Computed values

formula; symmetry; method; DOS at EF [per eV per atom]
Ba2AgZn2Al; Ibam; r2SCAN; 0.59
Sr3AlGe3; C2/m; r2SCAN; 0.22
Ca4Mg3; P6/mmm; r2SCAN; 0.84
Sr3RhSb2; Pnma; r2SCAN+rVV10; 0.40
LaPd2SnAs; P4/nmm; r2SCAN; 0.57
Co4NiRh; P-1; r2SCAN; 0.90
CaAg3Al5; Cmcm; r2SCAN; 0.25
Mn2RhAu; Pmmm; r2SCAN; 0.13